DFT results

O6SbTaTi in P-1 was studied in DFT (r2SCAN), where its gap slope with pressure equals 12.1 meV/GPa, its calculated gap slope with log volume equals -1.39 eV, its calculated least direct gap slope with log volume equals -1.77 eV and its hydrostatic bulk modulus equals 115 GPa.

the silver rhodium molybdenum oxide AgRhMo2O8 in P-3m1 was studied in DFT (r2SCAN), where its gap slope with pressure equals -0.7 meV/GPa, its calculated gap slope with log volume equals 0.04 eV, its calculated least direct gap slope with log volume equals 0.17 eV and its hydrostatic bulk modulus equals 63.4 GPa.

AgHfO6Te in C2/c was studied in DFT (r2SCAN), where its gap slope with pressure equals 6.3 meV/GPa, its calculated gap slope with log volume equals -0.41 eV, its calculated least direct gap slope with log volume equals -0.85 eV, its log moment slope with log volume equals -0.01 and its hydrostatic bulk modulus equals 65.4 GPa.

Au2InSbSe4 in P1 was studied in r2SCAN+rVV10, where its gap slope with pressure equals -252 meV/GPa, its calculated gap slope with log volume equals 5.39 eV, its calculated least direct gap slope with log volume equals 4.61 eV and its hydrostatic bulk modulus equals 21.4 GPa.